{"compound": "IrPtGe₆S₂", "space_group": "#2", "method": "DFT (r2SCAN)", "worst-axis resistivity scaling figure of merit ρ0 × λ [×10⁻¹⁶ Ω m²]": 50.3}
{"compound": "Ba2Au4InGe3", "space_group": "P-4m2", "method": "DFT (r2SCAN)", "worst-axis resistivity scaling figure of merit ρ0 × λ [×10⁻¹⁶ Ω m²]": 25.0}
{"compound": "Ti5FeZn4", "space_group": "P4/mmm", "method": "DFT (r2SCAN)", "worst-axis resistivity scaling figure of merit ρ0 × λ [×10⁻¹⁶ Ω m²]": 87.5, "current spin polarisation P [%]": 29}
{"compound": "La₂Au₃ZnGa₄", "space_group": "#115", "method": "DFT (r2SCAN)", "worst-axis resistivity scaling figure of merit ρ0 × λ [×10⁻¹⁶ Ω m²]": 21.3}
{"compound": "NiRh₆Ga", "space_group": "#12", "method": "DFT (r2SCAN)", "worst-axis resistivity scaling figure of merit ρ0 × λ [×10⁻¹⁶ Ω m²]": 15.3, "current spin polarisation P [%]": 8}
{"compound": "Mg₃Pd₄Al₂", "space_group": "#164", "method": "DFT (r2SCAN)", "worst-axis resistivity scaling figure of merit ρ0 × λ [×10⁻¹⁶ Ω m²]": 12.2}
{"compound": "Mg₂Rh₅ZnAs₂", "space_group": "#127", "method": "DFT (r2SCAN)", "worst-axis resistivity scaling figure of merit ρ0 × λ [×10⁻¹⁶ Ω m²]": 43.6}
{"compound": "Hf₂Cu₄ZnAl", "space_group": "#164", "method": "DFT (r2SCAN)", "worst-axis resistivity scaling figure of merit ρ0 × λ [×10⁻¹⁶ Ω m²]": 31.4}